First-principles data

monoclinic thallium tetrafluoroaluminate [C2/c], evaluated at temperature T = 300 K | r²SCAN | lattice thermal conductivity: 2.4 W/(m K) | isotopically pure lattice thermal conductivity: 2.4 W/(m K) | lattice thermal conductivity in 100 nm grains: 2.4 W/(m K) | lattice thermal diffusivity: 0.98 mm²/s | isochoric heat capacity: 2.49 MJ/(m³ K) | heat capacity weighted anharmonic linewidth percent of frequency: 7.6
orthorhombic indium tantalate [Pnc2], evaluated at temperature T = 300 K | r²SCAN | lattice thermal conductivity: 11 W/(m K) | isotopically pure lattice thermal conductivity: 11 W/(m K) | lattice thermal conductivity in 100 nm grains: 6.3 W/(m K) | lattice thermal diffusivity: 4.1 mm²/s | isochoric heat capacity: 2.60 MJ/(m³ K) | heat capacity weighted anharmonic linewidth percent of frequency: 1.5
monoclinic BaIn2(P2O7)2 [C2/c], evaluated at temperature T = 600 K | r²SCAN | lattice thermal conductivity: 0.94 W/(m K) | isotopically pure lattice thermal conductivity: 0.94 W/(m K) | lattice thermal conductivity in 100 nm grains: 0.91 W/(m K) | lattice thermal diffusivity: 0.35 mm²/s | isochoric heat capacity: 2.66 MJ/(m³ K) | heat capacity weighted anharmonic linewidth percent of frequency: 6.9
BiNiSbO6 [P42nm], at 600 K | r²SCAN+U | lattice thermal conductivity (a): 6.7 W/(m K) | lattice thermal conductivity (b): 6.7 W/(m K) | lattice thermal conductivity (c): 7.3 W/(m K)
orthorhombic strontium germanate [P2_12_12_1], evaluated at temperature T = 300 K | r²SCAN | lattice thermal conductivity (a): 2.1 W/(m K) | lattice thermal conductivity (b): 2.0 W/(m K) | lattice thermal conductivity (c): 1.4 W/(m K)
monoclinic Sr2TmSbO6 [P2_1/c], evaluated at temperature T = 600 K | r²SCAN | lattice thermal conductivity (a): 2.0 W/(m K) | lattice thermal conductivity (b): 2.0 W/(m K) | lattice thermal conductivity (c): 2.0 W/(m K)
orthorhombic yttrium magnesium scandium selenide YMgScSe4 [Imma], evaluated at temperature T = 600 K | r²SCAN+rVV10 | lattice thermal conductivity (a): 2.7 W/(m K) | lattice thermal conductivity (b): 2.8 W/(m K) | lattice thermal conductivity (c): 2.7 W/(m K)
cubic praseodymium stannate [Fd-3m], evaluated at temperature T = 300 K | r²SCAN | lattice thermal conductivity: 6.1 W/(m K) | isotopically pure lattice thermal conductivity: 6.1 W/(m K) | lattice thermal conductivity in 100 nm grains: 3.3 W/(m K) | lattice thermal diffusivity: 2.6 mm²/s | isochoric heat capacity: 2.37 MJ/(m³ K) | heat capacity weighted anharmonic linewidth percent of frequency: 2.5
tetragonal digallium pentatelluride [I4/m], evaluated at temperature T = 600 K | r²SCAN+rVV10 | lattice thermal conductivity: 1.5 W/(m K) | isotopically pure lattice thermal conductivity: 1.5 W/(m K) | lattice thermal conductivity in 100 nm grains: 1.1 W/(m K) | lattice thermal diffusivity: 1.2 mm²/s | isochoric heat capacity: 1.31 MJ/(m³ K) | heat capacity weighted anharmonic linewidth percent of frequency: 3.0
green phase BaDy2CuO5, evaluated at temperature T = 300 K | r²SCAN | lattice thermal conductivity (a): 4.1 W/(m K) | lattice thermal conductivity (b): 4.8 W/(m K) | lattice thermal conductivity (c): 3.8 W/(m K)
tetragonal bismuth chromium tungsten oxide BiCrWO6 [P4_2nm], evaluated at temperature T = 600 K | r²SCAN+U | lattice thermal conductivity: 2.3 W/(m K) | isotopically pure lattice thermal conductivity: 2.3 W/(m K) | lattice thermal conductivity in 100 nm grains: 2.1 W/(m K) | lattice thermal diffusivity: 0.74 mm²/s | isochoric heat capacity: 3.11 MJ/(m³ K) | heat capacity weighted anharmonic linewidth percent of frequency: 6.8
trigonal Sr2CuZnO2Se2 [P3m1], evaluated at temperature T = 300 K | r²SCAN | lattice thermal conductivity (a): 4.8 W/(m K) | lattice thermal conductivity (b): 4.8 W/(m K) | lattice thermal conductivity (c): 1.8 W/(m K)